Compound & Space group & Case & Functional & Remark & Result & experimental value \\
\hline
monoclinic Co$_5$SbO$_8$ & C2/c & - & r2SCAN+U & - & elastic constant (C46) -15.4 GPa & - \\
Cd(0001) on top of TiN(110) (rock salt structure) & - & - & r2SCAN+rVV10 & - & work of separation 1.58 J/m²; work of adhesion (at most twice the metal's surface energy) 0.919 J/m²; contact angle 0 degrees; spacing 2.51 Å & - \\
TiMo5 & P-1 & - & HSE12s & - & theoretical band gap 0.00 eV & - \\
tetragonal Sr$_3$FeRhO$_7$ & I4mm & - & DFT-r2SCAN & - & volume 12.7 Å³ per atom & - \\
Sr6N3I2Br & P-3m1 & - & DFT-r2SCAN & - & density 4.76 g/cm³; energy above competing phases 2 meV/atom; cohesive energy 3.79 eV/atom & - \\
monoclinic K$_2$NpSe$_3$ & C2/m & - & r2SCAN+rVV10 & - & electron mass (at 5° from a) 22 m_e; electron mass (along b) 27 m_e & - \\
Ni2SiO4 & Fd-3m & - & MS2 & - & theoretical band gap 2.67 eV & - \\
rhombohedral Na$_4$InIr$_3$S$_8$ & R-3m & - & DFT-r2SCAN & - & nearest neighbours (Ir–S) 2.41 Å; nearest neighbours (In–S) 2.59 Å; nearest neighbours (Na–S) 2.75 Å & - \\
orthorhombic Ac$_4$GeTe$_3$ & Cmmm & - & DFT-PBEsol & - & magnetic moment 0.00 μB per atom & - \\
K2PbPuCl8 & P2/m & - & r2SCAN+U & - & magnetic moment 0.33 μB per atom & - \\
hexagonal Mg$_3$Si$_2$O$_5$(OH)$_4$ & P6$_3$cm & - & r2SCAN+rVV10 & - & elastic constant (C11) 238 GPa; elastic constant (C12) 85.2 GPa; elastic constant (C13) 18.1 GPa; elastic constant (C33) 92.7 GPa; elastic constant (C44) 10.7 GPa & - \\
Ta5Ga2Sn & I4/mcm & - & DFT-r2SCAN & - & permittivity at 633 nm (ε1) 3.7; permittivity at 633 nm (ε2) 18 & - \\
tetragonal AgZn$_2$AlTe$_4$ & I-42m & conduction electrons & HSE06 + SOC & - & highest power factor over relaxation time (with a coefficient of at least 100 microvolt per K, 300 K) 1.4 ×10¹⁰ W/(m K² s); highest power factor over relaxation time (with a coefficient of at least 100 microvolt per K, 600 K) 5.9 ×10¹⁰ W/(m K² s) & - \\
monoclinic rubidium hexacyanocobaltate(III) & P2$_1$/c & positive charge carriers (holes) & r2SCAN + SOC & The holes are so heavy that they may hop rather than move in bands, which the calculation assumes & highest power factor over relaxation time (300 K) 1.0 ×10¹⁰ W/(m K² s); highest power factor over relaxation time (600 K) 1.2 ×10¹⁰ W/(m K² s); highest power factor over relaxation time (900 K) 1.0 ×10¹⁰ W/(m K² s) & - \\
trigonal lanthanum oxyselenide & P-3m1 & temperature: 300 K & DFT-r2SCAN & - & cubic forces at classical thermal displacements percent of harmonic 14; four phonon percent of heat carrying phonons scattering 5; tunnelling percent of conductivity 1 & - \\
orthorhombic TiBr$_2$F & Immm & - & r2SCAN+U+rVV10 & - & electrons per atom (filled shells, Ti 3d) 2.2; band centre from the valence band top (filled shells, Ti 3d) -2.33 eV; electrons per atom (filled shells, Br 4p) 5.4; band centre from the valence band top (filled shells, Br 4p) -2.42 eV; electrons per atom (filled shells, F 2p) 5.6; band centre from the valence band top (filled shells, F 2p) -6.25 eV & - \\
hexagonal SrSnSi$_3$O$_9$ & P-6c2 & - & DFT-HSE06 & - & theoretical band gap 5.73 eV & - \\
tetragonal YBiOS$_2$ & P4/nmm & - & r2SCAN+rVV10 & - & layer thickness between outermost nuclei 10.92 Å; layer strain when freed -0.2 %; layer spacing in the crystal 13.93 Å; shortest contact between layers 3.39 Å & - \\
Ba$_3$SnO(100) on top of RuS$_2$(100) & - & - & r2SCAN+rVV10 with HSE06 band edges & this method failed a lab check: a barrier's change between two metals on one substrate & electron barrier 0.13 eV; hole barrier 1.62 eV & - \\
In2I2Br & P1 & - & r2SCAN+rVV10 & - & energy above hull 73 meV/atom; cohesive energy 2.53 eV/atom; density 4.66 g/cm³; formation energy with spin-orbit coupling -0.581 eV/atom & - \\
orthorhombic Mg$_2$SnS$_4$ & Pnma & - & DFT-r2SCAN & - & theoretical least direct gap 2.68 eV & band gap 2.05 eV (orthorhombic, approximate) \\
LaAl(BO3)2 & R-3 & - & DFT-r2SCAN & - & volume 10.5 Å³ per atom & - \\
triclinic AuCuSn$_3$ & P-1 & (110)-oriented surface, 7.6 Å thin film & DFT-PBEsol & - & work function 4.17 eV & - \\
rhombohedral Ir$_2$CuAl$_4$ & R-3m & under biaxial strain of +1% in the (0001) plane & DFT-r2SCAN & - & strain normal to the (0001) plane -0.670 % & - \\